Calculated properties

Task: estimate the PBEsol result for Ta2V2Cr3W5Mo4 (space group I-42m).
Answer: unit cell volume 469.4 Å³ and number of atoms in the cell 32

Q: What does PET-OMAD-S (machine-learned potential) give for GeSi (space group Fmmm)?
A: The unit cell volume is 359.9 Å³, the number of formula units Z is 8 and the volume per atom is 22.50 Å³.

Q: What does vdW-DF-cx give for PbBrF (space group P4/nmm)?
A: The unit cell volume (6 atoms) is 131.0 Å³.

Q: What does PET-MAD-S 1.6 (machine-learned potential) give for AsCuFSr (space group P4/nmm)?
A: The unit cell volume (8 atoms) is 145.3 Å³.

Q: What does BLYP give for α-Ta?
A: The unit cell volume (2 atoms) is 37.89 Å³.

Task: estimate the LDA result for 1T-SnSe2 (space group P-3m1) (remark: doubtful: it relaxed to a cell whose proportions differ from the given one's by over 8%).
Answer: unit cell volume 73.27 Å³, number of formula units Z 1 and volume per atom 24.42 Å³

Q: What does r²SCAN give for N4NbZr3 (space group Pm-3m)?
A: The unit cell volume (8 atoms) is 93.68 Å³ and the volume per atom is 11.71 Å³.

Q: What does PET-MAD-S 1.6 (machine-learned potential) give for In2Sr (space group P63/mmc)?
A: The unit cell volume (Z = 2) is 179.0 Å³.